First-principles data

Formula  Symmetry  Functional  ΔHf [eV/atom]
NaTbGeO4  Pnma  DFT-r2SCAN  -2.69